{"compound": "orthorhombic CaPdO3", "space_group": "Cmcm, #63", "method": "PBEsol", "unit cell volume (20 atoms) [Å³]": 222.8, "volume per atom [Å³]": 11.14}
{"compound": "SrBi2Ta2O9", "space_group": "Cmc21", "method": "r2SCAN+rVV10", "volume of the conventional unit cell (56 atoms) [Å³]": 914.5}
{"compound": "O3-type potassium chromite", "method": "r2SCAN+U", "unit cell volume (hexagonal axes) [Å³]": 144.4, "number of formula units Z": 3}
{"compound": "triclinic Rb3K3BaHfNb6O21", "space_group": "P1, #1", "method": "r2SCAN", "unit cell volume [Å³]": 471.5, "number of atoms in the cell": 35}
{"compound": "triclinic Sr16Ti12O39", "space_group": "P1, #1", "method": "r2SCAN+U", "conventional cell volume (Z = 1) [Å³]": 865.6}
{"compound": "orthorhombic silicon(IV) oxide", "space_group": "C2221, #20", "method": "rigid-ion Morse (force field)", "volume of the unit cell (24 atoms) [Å³]": 364.9}
{"compound": "monoclinic BaErAgS3", "space_group": "C2/m, #12", "method": "HSE06", "cell volume (Z = 4) [Å³]": 586.3}
{"compound": "orthorhombic TiAlB4", "space_group": "Pmmm, #47", "method": "PET-OMat-S (machine-learned potential)", "unit cell volume [Å³]": 50.99, "number of atoms in the cell": 6}
{"compound": "SrAlSi5O2N7", "space_group": "P1", "method": "r2SCAN", "volume of the conventional unit cell (16 atoms) [Å³]": 195.4, "volume per atom [Å³]": 12.21}
{"compound": "orthorhombic SrNiSn3", "space_group": "Fmm2, #42", "method": "MACE-MPA-0 (machine-learned potential)", "conventional cell volume [Å³]": 505.8, "number of atoms in the cell": 20}
{"compound": "tetragonal CsSrAs", "space_group": "P4/nmm, #129", "method": "LDA", "volume of the conventional unit cell [Å³]": 226.6, "number of atoms in the cell": 6}
{"compound": "wurtzite BAs", "space_group": "P63mc", "method": "PET-OMAD-S (machine-learned potential)", "volume of the conventional unit cell [Å³]": 54.61, "number of formula units Z": 2, "volume per atom [Å³]": 13.65}
{"compound": "hexagonal Zn2In2O5", "space_group": "P63/mmc, #194", "method": "MACE-MPA-0 (machine-learned potential)", "conventional cell volume [Å³]": 243.3, "number of formula units Z": 2}
{"compound": "YHfZr2", "space_group": "P4/mmm", "method": "mBEEF", "cell volume (Z = 1) [Å³]": 97.35}
{"compound": "rhombohedral NaLaSe2", "space_group": "R-3m, #166", "method": "PBEsol", "unit cell volume (hexagonal axes) [Å³]": 332.1, "number of atoms in the cell": 12}
{"compound": "NiIrO4", "space_group": "I41md", "method": "r2SCAN", "unit cell volume [Å³]": 237.4, "number of formula units Z": 4}
{"compound": "TaCoRu2", "space_group": "P4/mmm", "method": "r2SCAN", "unit-cell volume [Å³]": 55.16, "number of atoms in the cell": 4}
{"compound": "rock-salt lanthanum monoarsenide", "space_group": "Fm-3m, #225", "method": "r2SCAN+rVV10", "unit cell volume [Å³]": 235.6, "number of atoms in the cell": 8, "volume per atom [Å³]": 29.45}
{"compound": "cubic AlIn3Sb4", "space_group": "Pm-3m, #221", "method": "PET-OMat-S (machine-learned potential)", "volume of the conventional unit cell [Å³]": 222.8, "number of formula units Z": 1}
{"compound": "beta-tritin tetranitride", "method": "PBEsol", "unit cell volume [Å³]": 232.1, "number of formula units Z": 2, "volume per atom [Å³]": 16.58}
{"compound": "V3Ru3Si2", "space_group": "R32", "method": "r2SCAN+rVV10", "unit cell volume (hexagonal axes) [Å³]": 307.2, "number of formula units Z": 3}
{"compound": "orthorhombic InGa2Sb3", "space_group": "Imm2, #44", "method": "AM05", "unit cell volume [Å³]": 368.9, "number of atoms in the cell": 12}
{"compound": "orthorhombic ordered Sr2Si0.5Ge0.5O4", "space_group": "Cmmm, #65", "method": "HSE06", "volume of the conventional unit cell (28 atoms) [Å³]": 349.0}
{"compound": "tetragonal Ag3Br2I", "space_group": "I4/mmm, #139", "method": "PET-MAD-S 1.6 (machine-learned potential)", "cell volume V (Z = 2) [Å³]": 312.5, "volume per atom [Å³]": 26.04}